Simulation summary

r2SCAN+rVV10 run on C17H12BrN3O6 (space group P-1) finished: energy above hull = 497 meV/atom, cohesive energy = 4.98 eV/atom, density = 1.82 g/cm³
HSE06 run on Ru2PtNiAl4 (space group P4/mmm), cobalt substituting for nickel (Co_Ni), 1 of 4 replaced (remark: doubtful: it includes the strain energy of another functional's geometry) finished: substitution energy = 0.32 eV
r2SCAN+rVV10 run on CeNdOsI (space group R3m) finished: net moment without the 4f moments of Nd = 0.24 μB per formula unit, magnetisation without the 4f moments of Nd = 0.024 T, spin polarisation at Fermi level percent without the 4f moments of Nd = 26
r2SCAN+U run on Mn3GeO6 (space group R3) finished: formation energy = -1.99 eV per atom
r2SCAN run on Y8C3OSe4 (space group R-3m) finished: resistivity rise at 300 K = 0.40 % per K, resistivity at 77 K = 3.9 μΩ cm, resistivity of 8nm wire along best of three axes at 300 K = 61 μΩ cm, current weighted mean free path at 300 K = 7.4 nm, Drude lifetime at 300 K = 12 fs, electronic thermal conductivity by Wiedemann Franz at 300 K = 21 W/(m K)
r2SCAN+rVV10 run on Sr4PdBi8 (space group Pmm2) finished: states at Fermi level with spin-orbit coupling = 0.34 per eV per atom
r2SCAN+rVV10 run on Mg(OH)2 on SnS2 (remark: unreliable, as it has next to no gap) finished: binding energy = 12.6 meV/Å², spacing = 2.50 Å
r2SCAN run on Y4TiSi2O9F6 (space group Cmcm), neutral Si vacancy, Si-rich finished: change of net moment = 0.0 μB
r2SCAN run on Mo2CrSi (space group P42/mmc) finished: formation energy = -0.23 eV per atom
r2SCAN run on MgCu4Al8 (space group I4/mmm) finished: quadrupole coupling size (Cu) = 10.7 MHz, highest NQR line (Cu) = 5.40 MHz
r2SCAN run on NaCuThS3 (space group Cmcm) finished: elastic constant (C11) = 113 GPa, elastic constant (C12) = 17.9 GPa, elastic constant (C13) = 17.8 GPa, elastic constant (C22) = 39.9 GPa, elastic constant (C23) = 21.9 GPa, elastic constant (C33) = 127 GPa
vdW-DF-cx run on MgCuSTe (space group P4/mmm) (remark: doubtful: it includes the strain energy of another functional's geometry) finished: formation energy = -0.57 eV per atom
HSE06 run on LiBaZnF6 (space group P312) (remark: doubtful: the run may have ended in a false, metastable or unconverged electronic or spin state) finished: lowest optical phonon at the zone centre (negative if imaginary) = -337.8 cm⁻¹
r2SCAN+rVV10 run on Cs3CeU2S6 (space group C2/m) finished: hole mass (along b) = 1.6 m_e
r2SCAN+rVV10 run on TlGdS2 (space group R-3m) finished: bulk modulus = 51 GPa
vdW-DF2 run on ScZnIn (space group P63mc) finished: density of states within about 0.4 eV of the Fermi level = 0.355 states/eV per atom